First-principles data

formula & symmetry & system & functional & remark & V/N [Å^3/atom] \\
\hline
Pb$_3$HgTe$_4$ & P1 & P1 configuration, 46% heteroatomic pairs & GFN1-xTB (tight binding) & doubtful & 30 \\